Computed values

formula  symmetry  theory  result
Ca5Sb3O  I4/mcm  r2SCAN+rVV10  bare intraband plasma frequency ħω_p 2.21 eV; minimum principal-axis bare plasma energy ħω_p,min 0.20 eV; lowest plasmon energy ħω_pl 0.88 eV; photon-energy span of the clear window above the plasmon 0.13 eV; solar absorptance at zero transmittance 69 %; fraction of daylight transmitted by a 10-nm-thick film 63 %
cubic Cu1 Ir1 Mg1 Nb1  F-43m  r2SCAN meta-GGA  bare intraband plasma frequency ħω_p 3.14 eV; lowest plasmon energy ħω_pl 14.71 eV; plasmonic FOM (−Re ε/Im ε) at 633 nm 0.02; solar absorptance at zero transmittance 45 %; fraction of daylight transmitted by a 10-nm-thick film 21 %; average interband ε₂ between 800 and 2500 nm 30
tetragonal Ir5 Mn1 Ti4  P4/mmm  r2SCAN meta-GGA  bare intraband plasma frequency ħω_p 4.57 eV; minimum principal-axis bare plasma energy ħω_p,min 2.08 eV; lowest plasmon energy ħω_pl 20.89 eV; solar absorptance at zero transmittance 44 %; fraction of daylight transmitted by a 10-nm-thick film 18 %; hyperbolic spectral bandwidth Δ(ħω) 0.00 eV
orthorhombic Au6 La1 Pd6  Immm  r2SCAN meta-GGA  bare intraband plasma frequency ħω_p 4.32 eV; minimum principal-axis bare plasma energy ħω_p,min 4.19 eV; plasmonic FOM (−Re ε/Im ε) at 633 nm 0.25; solar absorptance at zero transmittance 39 %; fraction of daylight transmitted by a 10-nm-thick film 28 %; hyperbolic spectral bandwidth Δ(ħω) 0.00 eV